compound	symmetry	method	result
CdF6HgPb	P-31c	HSE	calculated least direct gap 4.42 eV; calculated band gap with spin-orbit coupling 3.77 eV; calculated least direct gap with spin-orbit coupling 4.34 eV
Ag3F7Ir	Cm	r²SCAN	energy above hull 17 meV/atom; cohesive energy 3.40 eV/atom; density 6.76 g/cm³; formation energy with spin-orbit coupling -1.427 eV/atom
CuPtW	P-6m2	optB88-vdW	formation energy 0.0 eV per atom
Ca2Ge3O8	C2/m	r²SCAN	rms displacement at 298 K (O, a) 0.073 Å; rms displacement at 298 K (O, b) 0.076 Å; rms displacement at 298 K (O, c) 0.072 Å